Computed values

monoclinic SrCoP2O7 (P2_1/c, monoclinic) was studied in r2SCAN+U, where its average on-site IFC (Sr) equals 107 N/m, its average on-site IFC (Co) equals 173 N/m, its average on-site IFC (P) equals 1018 N/m and its average on-site IFC (O) equals 356 N/m.

Within HSE06, cubic Cs2PbHgCl6 (Fm-3m, cubic) (-3.6% uniaxial strain along [111], other dimensions held) is found to have a computed band gap E_g of 2.16 eV.

Within r2SCAN, monoclinic Sn3(PO4)2 (C2/c, monoclinic) is found to have an electron effective mass m* parallel to the reciprocal axis a* of 0.63 m_e, a m_e* along c of 0.82 m_e and an electron mass parallel to the b-axis of 0.89 m_e.

The (110) surface plane of orthorhombic CaLaSb4 (Cmmm, orthorhombic) (outermost layer half a layer of LaSb2, subsurface CaSb2) was studied in r2SCAN+rVV10, where its vacuum work function equals 3.87 eV.

Within r2SCAN, rhombohedral Sc4Ni2RhGa (R-3m, rhombohedral) is found to have a Sc 3d orbital occupancy per atom of 1.9, a barycentre of the filled part of the Sc 3d band referenced to the Fermi energy of -2.19 eV, a Ni 3d orbital occupancy per atom of 8.9, a barycentre of the filled part of the Ni 3d band referenced to the Fermi energy of -1.98 eV, a Rh 4d orbital occupancy per atom of 8.4 and a barycentre of the filled part of the Rh 4d band referenced to the Fermi energy of -2.93 eV.

Within r2SCAN, monoclinic Ag2HgSiSe2S2 (C2, monoclinic) (remark: signs depend on the cell's orientation) is found to have an ionic part of the EO coefficient r43 of 7.81 pm/V, an ionic part of the EO coefficient r32 of 7.60 pm/V, an ionic part of the EO coefficient r22 of 3.15 pm/V, an ionic part of the EO coefficient r52 of 2.43 pm/V, an ionic part of the EO coefficient r41 of 1.65 pm/V and an ionic part of the EO coefficient r63 of 1.48 pm/V.

The (110) surface of C12H8MnN4S2 (C2/c) (ending in 2 H (out of C3H2NS) over 2 C, C2H2, CNS, H, H, CH, C3NS (out of C3H2NS) and C) was studied in r2SCAN+rVV10, where its mean tensile surface stress (τ_11 + τ_22)/2 equals 0.1 N/m.

Within r2SCAN+U, monoclinic MnGa4O8 (C2/m, monoclinic) is found to have a stiffness coefficient c11 of 190 GPa, a stiffness coefficient c12 of 122 GPa, a stiffness coefficient c13 of 123 GPa, a stiffness coefficient c22 of 384 GPa, a stiffness coefficient c23 of 104 GPa and a stiffness coefficient c33 of 321 GPa.

A 2D form of monoclinic MnAsS4 (C2/m, monoclinic) (2 layers) was studied in PBEsol+DMFT, where its maximum PM-phase persistent d-shell moment equals 2.418 μB and its largest instantaneous d-shell moment m_inst equals 2.811 μB.

Within r2SCAN+rVV10, GaSe(0001) (P-6m2) covered by tetragonal RuO2(100), fit 2 is found to have a shortest nearest-neighbour distance across the interface of 3.02 angstrom and an interface dipole potential of 0.519 eV.

Within r2SCAN, monoclinic Sr2SnO(PO4)2 (C2/c, monoclinic) is found to have a conduction-band effective mass at 9° from [101] of 0.58 m_e, a conduction-band effective mass at 4° from [10−1] of 0.69 m_e and an electron mass parallel to the b-axis of 0.91 m_e.

a CuS contact to InAs(100) was studied in r2SCAN with HSE06 band edges (remark: this method failed its lab check), where its hole barrier height equals 0.67 eV.

Within r2SCAN, orthorhombic Ho4GaSbS9 (Aea2, orthorhombic) is found to have an average QTAIM charge of Ho of 1.98 e, an average QTAIM charge of Ga of 1.34 e, an average QTAIM charge of Sb of 1.24 e and an average QTAIM charge of S of -1.17 e.

orthorhombic Ti3W3Si4 (Amm2, orthorhombic) was studied in HSE06, where its average DOS within approximately ±0.2 eV of the Fermi level equals 0.457 states/eV per atom.

Within HSE06, rhombohedral Sc3O (R-3c, rhombohedral) is found to have an average DOS within approximately ±0.4 eV of the Fermi level of 0.743 states/eV per atom.

Within r2SCAN+rVV10, monoclinic SiBiP (Pc, monoclinic) is found to have a DOS at E_F with SOC of 0.15 per eV per atom.